First-principles data

Li2IrO3 (No. 12) | LDA (remark: other calculations of this phase find no net moment) | magnetic moment per formula unit: 1.00 μB
CdTe | r2SCAN+rVV10 | magnetic moment per formula unit: 0.00 μB
kiddcreekite (Cu6SnWS8) | r2SCAN | magnetic moment per formula unit: 0.00 μB
Ti3PtC (R-3c) | r2SCAN | magnetic moment per formula unit: 0.00 μB
SrBAsO5 (P31) | r2SCAN | magnetic moment per formula unit: 0.00 μB
Ti2Se (R3m) | r2SCAN+D4 | magnetic moment per formula unit: 0.00 μB
Mg3(BO3)2 (No. 58) | r2SCAN | magnetic moment per formula unit: 0.00 μB
MnB2SiO6 (No. 148) | PBEsol+SOC (remark: other calculations of this phase find no net moment) | magnetic moment per formula unit: 5.00 μB
Ag8Cu8Zn8Sn7WSe32 (I-4) | r2SCAN+rVV10 (remark: the magnetic order is undecided) | magnetic moment per formula unit: 1.98 μB
PbTaO2N (P31) | r2SCAN | magnetic moment per formula unit: 0.00 μB
ScTi4Ni4CuSn5 (No. 160) | HSE06 | magnetic moment per formula unit: 0.00 μB
HfTaMn2 (P4/mmm) | r2SCAN | magnetic moment per formula unit: 0.53 μB
W3VS3Se5 (No. 156) | GAM (remark: another spin order may be lower) | magnetic moment per formula unit: 0.87 μB
Bi2InGaO6 (No. 8) | vdW-DF3-opt2 | magnetic moment per formula unit: 0.00 μB
CuPtTe3 (R3m) | optB86b-vdW | magnetic moment per formula unit: 0.00 μB
chalcopyrite CuBSe2 | r2SCAN | magnetic moment per formula unit: 0.00 μB
KFePdF6 (No. 131) | r2SCAN+U | magnetic moment per formula unit: 0.00 μB
Mg3BN3 (No. 185) | r2SCAN | magnetic moment per formula unit: 0.00 μB
La2Fe2O7 (No. 227) | r2SCAN+U | magnetic moment per formula unit: 8.00 μB
PdHf8Ti15O48 (No. 8) | r2SCAN | magnetic moment per formula unit: 0.00 μB
HfGeS4 (No. 62) | HSEsol | magnetic moment per formula unit: 0.00 μB
TiSn4O6 (No. 114) | PBEsol | magnetic moment per formula unit: 0.00 μB
CrW6Mo7Te28 (No. 174) | r2SCAN+rVV10 | magnetic moment per formula unit: 0.00 μB
Zr3Al2 (No. 136) | PBEsol | magnetic moment per formula unit: 0.00 μB
Bi12TaO20 (No. 197) | r2SCAN+rVV10 | magnetic moment per formula unit: 0.00 μB
TiCu (No. 123) | revPBE (remark: other calculations of this phase find no net moment) | magnetic moment per formula unit: 0.87 μB
Mo6Fe5BeB6 (No. 31) | r2SCAN | magnetic moment per formula unit: 0.00 μB
Na2CaAu3 (No. 164) | r2SCAN | magnetic moment per formula unit: 0.00 μB
BaMgGeO4 (I-4) | r2SCAN | magnetic moment per formula unit: 0.00 μB
TaVGe (No. 189) | r2SCAN | magnetic moment per formula unit: 1.26 μB
V2O5 (No. 99) | HSE06 | magnetic moment per formula unit: 0.00 μB
Ta3Al2C (No. 213) | r2SCAN | magnetic moment per formula unit: 0.00 μB